DFT results

Sn3In2Ca3 (Cmcm, #63) by DFT (r2SCAN) -> electric field gradient (EFG) Vzz at indium nuclei 3.42 ×10²¹ V/m², In quadrupolar asymmetry parameter ηQ 0.61, magnitude of CQ(In) 63.8 MHz, highest-frequency In NQR line 10.3 MHz
TaO(PO4) (tantalum oxyphosphate) (Pnma, #62) by DFT (r2SCAN) -> electric field gradient (EFG) Vzz at tantalum nuclei 8.53 ×10²¹ V/m², Ta quadrupolar asymmetry parameter ηQ 0.24, magnitude of CQ(Ta) 654 MHz, highest-frequency Ta NQR line 139 MHz, electric field gradient (EFG) Vzz at phosphorus nuclei -0.69 ×10²¹ V/m², P quadrupolar asymmetry parameter ηQ 0.97
C30H44N2O4 (P-1, #2) by r2SCAN+rVV10 -> electric field gradient (EFG) Vzz at nitrogen nuclei -8.01 ×10²¹ V/m², N quadrupolar asymmetry parameter ηQ 0.57, magnitude of CQ(N) 3.96 MHz, highest-frequency N NQR line 3.53 MHz
Na2TiO2F (C2/m) by r2SCAN+U -> electric field gradient (EFG) Vzz at titanium nuclei -4.02 ×10²¹ V/m², Ti quadrupolar asymmetry parameter ηQ 0.98, magnitude of CQ(Ti) 24.0 MHz, highest-frequency Ti NQR line 4.61 MHz, electric field gradient (EFG) Vzz at fluorine nuclei 0.72 ×10²¹ V/m², F quadrupolar asymmetry parameter ηQ 0.33
C14H18MgO6 (P21/c, #14) by r2SCAN+rVV10 -> electric field gradient (EFG) Vzz at magnesium nuclei -1.34 ×10²¹ V/m², Mg quadrupolar asymmetry parameter ηQ 0.47, magnitude of CQ(Mg) 6.44 MHz, highest-frequency Mg NQR line 1.86 MHz
Hf2MoFe5B2 (P4/mbm) by DFT (r2SCAN) -> electric field gradient (EFG) Vzz at hafnium nuclei -10.1 ×10²¹ V/m², Hf quadrupolar asymmetry parameter ηQ 0.92, magnitude of CQ(Hf) 820 MHz, highest-frequency Hf NQR line 160 MHz, electric field gradient (EFG) Vzz at molybdenum nuclei -1.09 ×10²¹ V/m², Mo quadrupolar asymmetry parameter ηQ 0.33
Sn3Eu5H (I4/mcm, #140) by DFT (r2SCAN) -> electric field gradient (EFG) Vzz at hydrogen nuclei 0.04 ×10²¹ V/m²
ZrSeS (P21/m, #11) by r2SCAN+rVV10 -> electric field gradient (EFG) Vzz at zirconium nuclei -1.28 ×10²¹ V/m², Zr quadrupolar asymmetry parameter ηQ 0.18, magnitude of CQ(Zr) 5.47 MHz, highest-frequency Zr NQR line 1.63 MHz, electric field gradient (EFG) Vzz at selenium nuclei 1.19 ×10²¹ V/m², Se quadrupolar asymmetry parameter ηQ 0.24